Simulation summary

Crystal & Space group & Theory & Result \\
\hline
In$_{5}$Sc$_{6}$Ti & Cmmm & r²SCAN & Sc 3d projected DOS at the Fermi level (states/eV per Sc atom) 0.84; Ti 3d projected DOS at the Fermi level (states/eV per Ti atom) 0.36; In 5s projected DOS at the Fermi level (states/eV per In atom) 0.013; In 5p projected DOS at the Fermi level (states/eV per In atom) 0.17 \\
In$_{3}$Ir$_{2}$Ti$_{2}$Zr & Amm2 & r²SCAN & Zr 4d projected DOS at the Fermi level (states/eV per Zr atom) 0.44; Ti 3d projected DOS at the Fermi level (states/eV per Ti atom) 0.46; Ir 5d projected DOS at the Fermi level (states/eV per Ir atom) 0.12; In 5s projected DOS at the Fermi level (states/eV per In atom) 0.015; In 5p projected DOS at the Fermi level (states/eV per In atom) 0.12 \\